Computed values

Calculations on Se vacancy in Mg3SeS2 in Immm with r²SCAN with HSE06 band edges (remark: further charges may be stable) yield a (2+/+) level relative to the valence band maximum of 1.85 eV, a (2+/+) level's depth below the conduction band minimum of 1.38 eV, a (+/0) level relative to the valence band maximum of 2.31 eV and a (+/0) level's depth below the conduction band minimum of 0.91 eV. Calculations on SmNiGe (samarium nickel germanide) in Pnma with DFT (r2SCAN) yield a plasma frequency ω_p of 3.19 eV, a root-mean-square Fermi velocity of 3.12 ×10⁵ m/s, a bulk resistivity × electron mean free path of 16.4 ×10⁻¹⁶ Ω m², a smallest principal plasma frequency of 2.82 eV, a largest intraband plasma frequency of 3.78 eV and a ρλ along the most favorable axis of 11.1 ×10⁻¹⁶ Ω m². Calculations on positive charge carriers (holes) in La₃SnO₆ (lanthanum tin oxide) in R3̄ with HSE06 + SOC (remark: The holes are so heavy that they may hop rather than move in bands, which the calculation assumes) yield a maximum power factor per unit relaxation time (PF/τ) at room temperature of 5.0 ×10¹⁰ W/(m K² s), a maximum power factor per unit relaxation time (PF/τ) at 600 K of 3.8 ×10¹⁰ W/(m K² s) and a maximum power factor per unit relaxation time (PF/τ) at 900 K of 2.8 ×10¹⁰ W/(m K² s). Calculations on Na₂MgThTe₄ (sodium magnesium thorium telluride) in P2/m with r²SCAN+rVV10 yield an EFG V_zz (Mg) of 0.54 ×10²¹ V/m², an electric field gradient asymmetry η at the magnesium nucleus of 0.31, a magnitude of the Mg quadrupole coupling constant of 2.59 MHz, a highest zero-field quadrupole resonance frequency of the Mg nuclei of 0.764 MHz, an EFG V_zz (Th) of -9.22 ×10²¹ V/m² and an electric field gradient asymmetry η at the thorium nucleus of 0.26. Calculations on BiSbS₂O₂ in Cmcm with DFT (r2SCAN) yield an average distance from Sb to its 4 nearest neighbors of 2.197 Å. With r²SCAN+rVV10, we obtain for Mg2CdSnCl8 in P2/m a first-neighbor distance r(Mg–Cl) of 2.51 Å, a first-neighbor distance r(Cd–Cl) of 2.60 Å and a first-neighbor distance r(Sn–Cl) of 2.78 Å. Calculations on V₂Se₃ (vanadium selenide) in P1̄ with DFT (r2SCAN) (remark: metallic, and in good metals electrons carry most of the heat) yield a Pugh ratio (K/G) of 1.58, a P-wave velocity V_P of 4.73 km s⁻¹, a S-wave velocity V_S of 2.77 km s⁻¹, an average sound velocity of 3.07 km s⁻¹, a Debye temperature (Θ_D) of 335 K and a theoretical minimum κ_L of 0.77 W/m·K. Calculations on TaTi₂SiC₄ in P3m1 (uniaxial strain ∥ [0001]: -2.4%, transverse dimensions constant) with hybrid DFT (HSE06) yield a mean density of states in a window of roughly ±0.2 eV centred on E_F of 0.191 states/eV per atom, an elastic strain energy of 7.090 meV atom⁻¹ and an axial stress under uniaxial loading (tensile positive) of -7.513 GPa. Calculations on orthorhombic calcium hafnate in Pnma with r²SCAN, harmonic yield a frequency of the lowest-lying optic mode at the Brillouin-zone centre (r²SCAN, imaginary taken as negative) of 86 cm^-1, a r2SCAN maximum zone-center phonon frequency without the nonanalytic correction of 794 cm^-1, a minimum r2SCAN phonon frequency at cell-doubling zone-boundary points (negative if imaginary) of 66 cm^-1, a frequency of the most unstable phonon mode from r2SCAN (negative, or 0 if all modes are stable) of 0 cm^-1, a max. phonon freq. (r2SCAN) of 794 cm^-1 and an avg. phonon freq. (DFT, r2SCAN) of 323 cm^-1. With r²SCAN with HSE06 band edges, we obtain for Eu_Bi in DyBi₂O₄I in P4/mmm (remark: further charges may be stable) a luminescence band width at room temperature for capture of a hole by the defect with charge -1 of 0.36 eV. Calculations on ScRu₄Ge₄ (scandium ruthenium germanide) in I4/mmm with DFT (r2SCAN) yield a volumetric mass density of 8.82 g/cm³, an E_compound − E_competing phases of 109 meV atom⁻¹, a cohesive energy per atom of 5.33 eV per atom and a D(E_F) of 0.33 per eV per atom. Calculations on NbV2Sb in Ama2 with DFT (r2SCAN) yield a N_4d(E_F) of Nb in states/(eV·Nb atom) of 0.31, a N_3d(E_F) of V in states/(eV·V atom) of 0.60, a N_5s(E_F) of Sb in states/(eV·Sb atom) of 0.003 and a N_5p(E_F) of Sb in states/(eV·Sb atom) of 0.022.